First-principles data

Calculations on trigonal CuFeC [P3m1, No. 156] with DFT (r2SCAN) yield a volume of the unit cell of 194.8 Å³ and a number of formula units Z of 6.

With SevenNet-l3i5 (machine-learned potential), we obtain for cubic SnWMnBaO6 [F-43m, No. 216] a volume of the conventional unit cell (Z = 4) of 563.0 Å³.